r2SCAN+SOC run on trigonal AgF6RhZn (P-31c), free carriers (electrons) (remark: The electrons are so heavy that they may hop rather than move in bands, which the calculation assumes) finished: Seebeck coefficient at 900 K (doping 1e+18 per cm³) = -861 μV/K, Seebeck coefficient at 900 K (doping 1e+19 per cm³) = -662 μV/K, Seebeck coefficient at 900 K (doping 1e+20 per cm³) = -464 μV/K, Seebeck coefficient at 900 K (doping 1e+21 per cm³) = -264 μV/K
HSE06 hybrid DFT run on rhombohedral RbS2Tm (R-3m), p-type carriers finished: Seebeck coefficient at 900 K (doping 1e+18 per cm³) = 708 μV/K, Seebeck coefficient at 900 K (doping 1e+19 per cm³) = 510 μV/K, Seebeck coefficient at 900 K (doping 1e+20 per cm³) = 314 μV/K, Seebeck coefficient at 900 K (doping 1e+21 per cm³) = 141 μV/K
r2SCAN+SOC run on hexagonal lanthanum heptatantalate (P-6c2), p-type carriers (remark: The holes are so heavy that they may hop rather than move in bands, which the calculation assumes) finished: Seebeck coefficient at 900 K (doping 1e+18 per cm³) = 873 μV/K, Seebeck coefficient at 900 K (doping 1e+19 per cm³) = 674 μV/K, Seebeck coefficient at 900 K (doping 1e+20 per cm³) = 476 μV/K, Seebeck coefficient at 900 K (doping 1e+21 per cm³) = 283 μV/K
HSE06+SOC run on Ag2CdZn3Ga2S8 (P1), holes finished: Seebeck coefficient at 900 K (doping 1e+18 per cm³) = 734 μV/K, Seebeck coefficient at 900 K (doping 1e+19 per cm³) = 536 μV/K, Seebeck coefficient at 900 K (doping 1e+20 per cm³) = 340 μV/K, Seebeck coefficient at 900 K (doping 1e+21 per cm³) = 158 μV/K
r2SCAN+SOC run on CdZnTe2 (P-4m2), electrons finished: Seebeck coefficient at 900 K (doping 1e+18 per cm³) = -358 μV/K, Seebeck coefficient at 900 K (doping 1e+19 per cm³) = -178 μV/K, Seebeck coefficient at 900 K (doping 1e+20 per cm³) = -87 μV/K
HSE06+SOC run on tetragonal Ca3N2OZn (P4/mmm), free carriers (electrons) finished: Seebeck coefficient at 900 K (doping 1e+18 per cm³) = -717 μV/K, Seebeck coefficient at 900 K (doping 1e+19 per cm³) = -520 μV/K, Seebeck coefficient at 900 K (doping 1e+20 per cm³) = -323 μV/K, Seebeck coefficient at 900 K (doping 1e+21 per cm³) = -133 μV/K
r2SCAN+SOC run on cubic Ba2O6UZn (Fm-3m), free carriers (electrons) (remark: The undoped crystal's own electrons and holes change the coefficient by 10 μV/K or more up to 10¹⁹ per cm³ at 900 K, and the second set's often at heavier doping and lower temperature too. Those values, of which some even have their sign reversed, hang on the gap, and on giving electrons and holes the same relaxation time. r2SCAN usually makes a gap too narrow. HSE06 gives these bands a gap of 3.27 eV; The electrons are so heavy that they may hop rather than move in bands, which the calculation assumes) finished: Seebeck coefficient at 900 K (doping 1e+18 per cm³) = 1022 μV/K, Seebeck coefficient at 900 K (doping 1e+19 per cm³) = -424 μV/K, Seebeck coefficient at 900 K (doping 1e+20 per cm³) = -420 μV/K, Seebeck coefficient at 900 K (doping 1e+21 per cm³) = -216 μV/K
r2SCAN+SOC run on hexagonal CaGaGe (P6_3/mmc), p-type carriers (remark: The undoped crystal's own electrons and holes change the coefficient by 10 μV/K or more up to 10²¹ per cm³ at 300 K, up to 10²¹ at 600 K and up to 10²¹ at 900 K, and the second set's often at heavier doping and lower temperature too. Those values, of which some even have their sign reversed, hang on the overlap, and on giving electrons and holes the same relaxation time. r2SCAN can close a real gap. HSE06 gives these bands no gap) finished: Seebeck coefficient at 900 K (doping 1e+18 per cm³) = -43 μV/K, Seebeck coefficient at 900 K (doping 1e+19 per cm³) = -43 μV/K, Seebeck coefficient at 900 K (doping 1e+20 per cm³) = -42 μV/K, Seebeck coefficient at 900 K (doping 1e+21 per cm³) = -31 μV/K